Sr4PdAg3 (Pmm2)
functional: DFT (r2SCAN)
smallest silver–silver separation d_min: 2.86 angstrom
first-neighbor distance r(Pd–Ag): 2.86 angstrom
first-neighbor distance r(Sr–Pd): 3.21 angstrom
first-neighbor distance r(Sr–Ag): 3.24 angstrom

Mn2Rh3In (Cmmm, #65)
functional: DFT (r2SCAN)
Mn 3d PDOS per atom integrated over occupied states: 5.4
Mn 3d-band center vs. EF (occupied states): -2.68 eV
Rh 4d PDOS per atom integrated over occupied states: 8.5
Rh 4d-band center vs. EF (occupied states): -2.38 eV
In 5s PDOS per atom integrated over occupied states: 1.1
In 5s-band center vs. EF (occupied states): -6.66 eV

Ba8AlSn2 (C2/m, #12)
functional: DFT (r2SCAN)
Sn 5p PDOS per atom integrated over occupied states: 4.3
Sn 5p-band center vs. EF (occupied states): -1.48 eV

Sn3S5Se (Cm, #8)
functional: r2SCAN+D3(BJ)
lowest optical phonon frequency at Γ (imaginary shown as negative): 55.04 cm^-1

VW4CN4 (P3m1, #156), neutral missing W atom (site 4 of 4), 40-atom supercell, referenced to the pure elements
functional: DFT (r2SCAN)
ΔEf: -1.27 eV

TlAgBaCl6 (P312, #149)
functional: r2SCAN+rVV10
average Bader charge of Tl: 1.42 e
average Bader charge of Ag: 0.64 e
average Bader charge of Ba: 1.65 e
average Bader charge of Cl: -0.62 e

MgTa2O6 (P42/mnm, #136), missing Ta atom, in the growth regime where the defect forms most readily
functional: r2SCAN with HSE06 band edges
defect formation energy of the -5 charge state for EF at the valence band edge: 15.35 eV

AlBN2 (P-6m2, #187)
functional: hybrid DFT (HSE06)
computed smallest valence-to-conduction band gap at the same k-point: 3.733 eV

Co3Rh2Ga8 (Cmmm, #65)
functional: DFT (r2SCAN)
ρ × λ (worst axis): 21.7 ×10⁻¹⁶ Ω m²

RhBi3Te (P21/m, #11)
functional: r2SCAN+rVV10
elastic stiffness C44: 9.1 GPa
elastic stiffness C55: 12.1 GPa
elastic stiffness C66: 3.1 GPa
elastic stiffness C15: 3.0 GPa
elastic stiffness C35: -9.9 GPa

α-GeTe (R3m, #160)
functional: r2SCAN+rVV10 shifted to the HSE06 gap
computed blueshift of the absorption onset from the bandgap: 0.26 eV
photon energy hν at the 10 per micron onset of direct absorption: 1.19 eV
direct contribution to the absorption coefficient at 589 nm: 100 per μm
ideal solar conversion efficiency of a 0.5 micron thick PV cell without phonon-assisted absorption: 19.9 %

FrMn2O4 (P-1, #2)
functional: r2SCAN+U
hole effective mass at 17° from the b axis: 1.3 m0
m* of holes at 18° from the normal to (100): 2.4 m0
hole mass 3° off the ab-plane normal: 48 m0